First-principles data

1. Ca₂Pt₂Zn₁₅ (R3̄m): DFT (r2SCAN) mean Bader basin volume (Ca) 13.8 Å³, mean Bader basin volume (Pt) 21.4 Å³, mean Bader basin volume (Zn) 15.3 Å³
2. Ti₂Rh (I4/mmm), uniaxial strain ∥ [001]: -1%: DFT-PBEsol lowest optical phonon at the zone centre (negative if imaginary) 177.9 cm⁻¹
3. C₁₆H₃₆Ag₂N₄O₅ (C2): hybrid DFT (HSE06) calculated least direct gap 5.56 eV, calculated band gap with spin-orbit coupling 5.36 eV
4. Ag3TeS (P-3): r2SCAN+rVV10 volume 20.8 Å³/atom
5. Zn₂GaV₃O₁₁ (P1̄): DFT (r2SCAN) elastic constant (C44) 43.2 GPa, elastic constant (C55) 33.8 GPa, elastic constant (C66) 41.3 GPa, elastic constant (C14) -2.7 GPa, elastic constant (C15) 4.2 GPa, elastic constant (C16) -7.3 GPa
6. Au3P11 (Cm), holes: HSE06+SOC Seebeck coefficient at 600 K (doping 1e+18 per cm³) 444 μV/K, Seebeck coefficient at 600 K (doping 1e+19 per cm³) 251 μV/K, Seebeck coefficient at 600 K (doping 1e+20 per cm³) 97 μV/K
7. Rb2Cu2SeS (Amm2): r2SCAN+rVV10 energy above hull 2 meV/atom, cohesive energy 3.44 eV/atom, density 3.71 g/cm³
8. InGa₃Sb₃As (R3m), uniaxial strain ∥ [112̄0]: -2%: vdW-DF2 volume 32.5 Å³/atom
9. NbSeCl₃ (P2/c): r2SCAN+SOC (remark: The undoped crystal's own electrons and holes change the coefficient by 10 μV/K or more up to 10¹⁹ per cm³ at 900 K, and the second set's often at heavier doping and lower temperature too. Those values hang on the gap, and on giving electrons and holes the same relaxation time. r2SCAN usually makes a gap too narrow. HSE06 gives these bands a gap of 1.81 eV) undoped Seebeck coefficient with scattering by density of states (600 K) -32 μV/K, undoped Seebeck coefficient with scattering by density of states (900 K) -49 μV/K
10. Hf₂PdCu₃ (P4mm): DFT (r2SCAN) reflectance (450 nm) 47 %, reflectance (550 nm) 48 %, reflectance (633 nm) 47 %, reflectance (650 nm) 46 %
11. Fe₃CoNi₈ (Cmmm): MEAM (force field) shear modulus (Hill average) 92.72 GPa, Young's modulus (Hill average) 239.2 GPa, Poisson's ratio (Hill average) 0.290, longitudinal speed of sound in a polycrystal 6.046 km/s, transverse speed of sound in a polycrystal 3.289 km/s, elastic Debye temperature 487.7 K
12. InGa₅Bi₆ (P3m1), -2% isotropic strain within the (0001) plane: PET-OMAD-S (machine-learned potential) (remark: without LO-TO splitting) highest zone-center phonon frequency 178 cm-1
13. Co(SCN)₂ (C2/m): DFT (r2SCAN) density 2.44 g/cm³, energy above competing phases 341 meV/atom, cohesive energy 4.92 eV/atom; vs observed: density = 1.955 g/cm³
14. TaSi₂ deposited on Si(001), with segregated Ga: r2SCAN with HSE06 band edges (remark: this method failed its lab check) electron barrier 0.69 eV, hole barrier 0.43 eV
15. V₆ZnIn (P4/mmm): DFT (r2SCAN) shear modulus 49 GPa, Young's modulus 130 GPa
16. Mn4Al11 (P-1), (010) surface, ending in Al over Al: DFT (r2SCAN) work function 4.37 eV